compound  space group  theory  magnetic moment [μB/formula unit]
spinel CdIn2O4  Fd-3m  r2SCAN  0.00
orthorhombic Be1 La1 Ru2 V2  Cmcm, orthorhombic  r2SCAN+rVV10  0.00